Q: What does vdW-DF-C09 give for orthorhombic Zr3TaN4 [#25]?
A: The computed VBM–CBM gap is 0.0 eV.

Task: estimate the HSE06 result for orthorhombic NaEu(CO3)2 [#26].
Answer: computed VBM–CBM gap 2.2 eV

Q: What does GGA-PBEsol give for orthorhombic VCr [#74]?
A: The computed VBM–CBM gap is 0.0 eV.

Q: What does HSE06 give for monoclinic NaUCl5 [#15]?
A: The computed VBM–CBM gap is 3.4 eV.

Task: estimate the rVV10 result for tetragonal MoPdZn2 [#123].
Answer: computed VBM–CBM gap 0.0 eV

Task: estimate the OFR2 result for orthorhombic CoPdPt [#44].
Answer: computed VBM–CBM gap 0.0 eV

Task: estimate the r²SCAN result for rhombohedral Li2SrCu2P2 [#166].
Answer: computed VBM–CBM gap 0.0 eV

Q: What does r²SCAN give for L10 PdCd?
A: The computed VBM–CBM gap is 0.0 eV.

Task: estimate the HSE06 result for LiTl2PdF6 [I4/mmm].
Answer: computed VBM–CBM gap 2.2 eV

Task: estimate the MS2 result for tetragonal Co2VSi2 [#139].
Answer: computed VBM–CBM gap 0.0 eV

Task: estimate the HSE06 result for tetragonal CeSnO4 [#123] ((001) biaxial strain, ε = -4.5%).
Answer: computed VBM–CBM gap 2.3 eV

Q: What does HSE06 give for stannite-type Ag2ZnGeS4?
A: The computed VBM–CBM gap is 1.7 eV.
In the lab, Ag2ZnGeS4 (I-42m) shows a band gap of 2.5 eV (tetragonal).

Task: estimate the HSE06 result for RbIrO3 [Cmcm].
Answer: computed VBM–CBM gap 0.0 eV

Task: estimate the PBEsol+DMFT result for Ti3TaCo4 [R-3m].
Answer: computed VBM–CBM gap 0.0 eV

Task: estimate the r2SCAN+U+rVV10 result for trigonal sodium hexachloromolybdate(III) [#163].
Answer: computed VBM–CBM gap 3.9 eV

Q: What does HSE06 give for tetragonal In5GaAs6 [#115]?
A: The computed VBM–CBM gap is 0.5 eV.